Computed values

compound; space group; functional; one-dimensional rms displacement of Cu atoms at 0 K [Å]; one-dimensional rms displacement of O atoms at 0 K [Å]; one-dimensional rms displacement of H atoms at 0 K [Å]; one-dimensional rms displacement of F atoms at 0 K [Å]
copper hydroxyfluoride; P2_1/c; r2SCAN+rVV10; 0.043; 0.056; 0.123; 0.065